Simulation summary

crystal; symmetry; system; expt.; method; remark; result
cobalt chromate; No. 63; -; -; HSE06; -; "high-frequency dielectric constant ε_∞ 4.60; optical index n 2.15; birefringence magnitude 0.206; sub-gap reflectivity R 0.133; electronic dipole polarizability 9.29 Å³ per formula unit"
CdSb-type zinc monoantimonide; -; -; density = 6.384 g/cm³ (orthorhombic, specific gravity), formation enthalpy = -4.552 kcal/mol (298 K); r²SCAN; -; "ΔE_hull 1 meV/atom; cohesive energy 2.08 eV per atom; density 6.36 g cm⁻³; formation energy per atom including spin-orbit coupling -0.070 eV per atom"
CaSc2S4; Pnma; interstitial S; -; HSE06; further charges may be stable; "(0/2-) defect level above the top of the valence band 2.05 eV; (0/2-) defect level below the bottom of the conduction band 0.22 eV"
Mg2SiO4; P-3m1; -; Mg2SiO4 (forsterite, Pnma): band gap = 7.8 eV; r²SCAN; -; theoretical energy gap 5.6 eV
TlNdSiS4; No. 11; -; -; r²SCAN+rVV10; -; "average Bader volume per Tl atom 30.2 Å3; average Bader volume per Nd atom 18.9 Å3; average Bader volume per Si atom 5.3 Å3; average Bader volume per S atom 29.7 Å3"
ScCuP2Se6; No. 163; -; -; B3LYP; -; theoretical energy gap 2.2 eV
Nb2NiPt; No. 10; biaxial ε_∥ = +0.75%, (001) plane; -; SCAN+rVV10; -; DOS within ~0.2 eV of E_F 0.948 states/eV per atom
Zr(SeO4)2; Pnma; -; -; r²SCAN; -; "hole effective mass along the b axis 1.9 m_e; m_h* along a 3.2 m_e; hole effective mass along c 16 m_e"